DFT results

Compound & Symmetry & Functional & Result \\
\hline
HgCl2 & Pnma & rev-vdW-DF2 & conventional cell volume 329.3 Å³; number of atoms in the cell 12; volume per atom 27.44 Å³ \\
Ni$_{2}$Si$_{3}$ & P6$_{3}$/mmc & PET-OMat-S (machine-learned potential) & conventional cell volume (Z = 2) 131.0 Å³; volume per atom 13.10 Å³ \\
chalcopyrite cadmium germanium diarsenide & - & HSE06+D3 & conventional cell volume 388.0 Å³; number of atoms in the cell 16 \\
Tl$_{2}$TaSBr$_{5}$ & I4mm & HSE06 & conventional cell volume (Z = 2) 579.7 Å³; volume per atom 32.21 Å³ \\
In$_{4}$Sn & C2/m & r2SCAN & conventional cell volume (10 atoms) 265.7 Å³ \\
CdSn$_{3}$Te$_{4}$ & P4/mmm & HSE06 & conventional cell volume (8 atoms) 248.5 Å³; volume per atom 31.06 Å³ \\
RbLiZnSe2 & I-4m2 & SCAN+rVV10 & conventional cell volume 237.7 Å³; number of formula units Z 2 \\
Re$_{3}$CdGe$_{2}$ & P6/mmm & r2SCAN & conventional cell volume (Z = 1) 107.2 Å³; volume per atom 17.87 Å³ \\
cubic germanium(II) telluride & - & PBE & conventional cell volume (Z = 4) 215.4 Å³ \\
Ti$_{4}$CN$_{3}$ & Cmmm & PBE & conventional cell volume (Z = 2) 155.5 Å³ \\
Sr2SnS4 & Ama2 & MACE-MPA-0 (machine-learned potential) & conventional cell volume 772.8 Å³; number of atoms in the cell 28 \\
Ca$_{2}$AlGaN$_{2}$ & P4mm & r2SCAN & conventional cell volume 95.50 Å³; number of atoms in the cell 6 \\